Simulation summary

Compound & Space group & measured & Theory & Result \\
\hline
orthorhombic Cs$_2$LiScAs$_2$ & Ibam, no. 72 & - & r²SCAN+rVV10 shifted to the HSE06 gap & refractive index at 589 nm (along a) 2.82; refractive index at 589 nm (along b) 2.74; refractive index at 589 nm (along c) 3.26 \\
orthorhombic CsNaFeO$_3$ & Cmcm, no. 63 & - & r²SCAN+U shifted to the HSE06 gap & refractive index at 589 nm (along a) 2.14; refractive index at 589 nm (along b) 2.07; refractive index at 589 nm (along c) 3.10 \\
monoclinic MnP$_2$O$_6$ & C2/c, no. 15 & MnP2O6 (amorphous): refractive index 1.577 (at 546.06 nm, melt-quenched glass) & r²SCAN+U shifted to the HSE06 gap & refractive index at 589 nm (at 40° from a) 1.61; refractive index at 589 nm (along b) 1.62; refractive index at 589 nm (at 11° from c) 1.63 \\
tetragonal CsNa$_2$Pb$_2$Br$_7$ & I4/mmm, no. 139 & - & r²SCAN+rVV10 shifted to the HSE06 gap & refractive index at 589 nm (across c) 2.26; refractive index at 589 nm (along c) 2.11 \\
rhombohedral CaPb$_3$Br$_8$ & R-3m, no. 166 & - & r²SCAN shifted to the HSE06 gap with spin–orbit coupling & refractive index at 589 nm (across c) 2.31; refractive index at 589 nm (along c) 2.22 \\
perovskite KCuF$_3$ & I4/mcm, no. 140 & - & r²SCAN shifted to the HSE06 gap & refractive index at 589 nm (across c) 1.71; refractive index at 589 nm (along c) 1.66 \\
Na3LiPt2O6 & C2/m & - & r²SCAN shifted to the HSE06 gap & refractive index at 589 nm (perpendicular to the ab plane) 2.08; refractive index at 589 nm (along b) 2.33; refractive index at 589 nm (along a) 2.34 \\
triclinic Ho$_2$Te$_5$O$_{13}$ & P-1, no. 2 & - & r²SCAN+rVV10 shifted to the HSE06 gap & refractive index at 589 nm (at 41° from c) 2.11; refractive index at 589 nm (at 16° from b) 2.14; refractive index at 589 nm (at 38° from a) 2.18 \\
RbLi2VS4 & Ama2 & - & r²SCAN+rVV10 shifted to the HSE06 gap & refractive index at 589 nm (along a) 2.31; refractive index at 589 nm (along b) 2.32; refractive index at 589 nm (along c) 2.39 \\
CsTiSnCl6 & C2 & - & r²SCAN+U+rVV10 shifted to the HSE06 gap & refractive index at 589 nm (nearly perpendicular to the ab plane) 1.82; refractive index at 589 nm (along b) 1.84; refractive index at 589 nm (at 9° from a) 1.99 \\
triclinic C$_9$H$_{10}$ClNO & P-1, no. 2 & - & r²SCAN+rVV10 shifted to the HSE06 gap & refractive index at 589 nm (at 12° from b) 1.55; refractive index at 589 nm (nearly perpendicular to the bc plane) 2.01; refractive index at 589 nm (along c) 2.21 \\
triclinic CuCo$_2$(AsO$_4$)$_2$ & P-1, no. 2 & - & r²SCAN+U shifted to the HSE06 gap & refractive index at 589 nm (at 22° from c) 1.81; refractive index at 589 nm (at 19° from b) 1.91; refractive index at 589 nm (at 45° from a) 1.97 \\
C8H8Br2CdN2S2 & P-1 & - & r²SCAN+rVV10 shifted to the HSE06 gap & refractive index at 589 nm (nearly perpendicular to the bc plane) 1.73; refractive index at 589 nm (at 10° from b) 1.99; refractive index at 589 nm (at 32° from c) 2.08 \\
Ba2InO3Cl & P4/nmm & - & r²SCAN shifted to the HSE06 gap & refractive index at 589 nm (across c) 1.95; refractive index at 589 nm (along c) 1.96 \\
orthorhombic K$_2$AuAs & Cmcm, no. 63 & - & r²SCAN+rVV10 shifted to the HSE06 gap & refractive index at 589 nm (along a) 2.68; refractive index at 589 nm (along b) 3.62; refractive index at 589 nm (along c) 3.94 \\
monoclinic KNaWS$_4$ & P2$_1$/m, no. 11 & - & r²SCAN+rVV10 shifted to the HSE06 gap & refractive index at 589 nm (at 5° from c) 2.44; refractive index at 589 nm (nearly perpendicular to the bc plane) 2.46; refractive index at 589 nm (along b) 2.51 \\